When TlSiP (R3m, No. 160) is calculated with PBEsol, the conventional cell volume (hexagonal axes, Z = 6) is 438.2 Å³.
We ran r2SCAN on Tm(SeO3)F (P21/c) and found that its conventional cell volume (Z = 4) is 310.6 Å³.
We ran r²SCAN+rVV10 on Li₆MnCl₈ (lithium manganese chloride) (Fm3̄m, No. 225) and found that its conventional cell volume is 1064 Å³, its number of atoms in the cell is 60 and its volume per atom is 17.73 Å³.
We ran PBE on the Au-Ag-Cd compound AuAgCd₆ (R3̄m, No. 166) and found that its conventional cell volume (hexagonal axes) is 497.3 Å³, its number of atoms in the cell is 24 and its volume per atom is 20.72 Å³.
We ran r2SCAN on CoAu₂Ge₂ (cobalt gold germanide) (P3̄m1, No. 164) and found that its conventional cell volume (Z = 1) is 78.65 Å³.
We ran r2SCAN on HfSe₂S (P2₁/m, No. 11) and found that its conventional cell volume is 185.5 Å³, its number of formula units Z is 2 and its volume per atom is 23.19 Å³.
We ran revPBE on ZrGeN₂ (R3̄m, No. 166) and found that its conventional cell volume (hexagonal axes, Z = 3) is 160.9 Å³ and its volume per atom is 13.41 Å³.
When NaLiCdO₂ (sodium lithium cadmium oxide) (C2/m, No. 12) is calculated with PBEsol, the conventional cell volume (Z = 4) is 258.9 Å³.
We ran PBEsol on vanadium(V) oxide (V₂O₅) (C2/m, No. 12) and found that its conventional cell volume (Z = 2) is 197.2 Å³.
When RbOsF₆ (rubidium osmium fluoride) (R3̄, No. 148) is calculated with r²SCANh, the conventional cell volume (hexagonal axes, 24 atoms) is 380.2 Å³.
We ran MACE-MPA-0 (machine-learned potential) on Hf2MoNi (P4/mmm) and found that its conventional cell volume is 69.44 Å³, its number of atoms in the cell is 4 and its volume per atom is 17.36 Å³.
We ran SevenNet-0 (machine-learned potential) on BiSO₃F (P2₁/m, No. 11) and found that its conventional cell volume (12 atoms) is 212.1 Å³.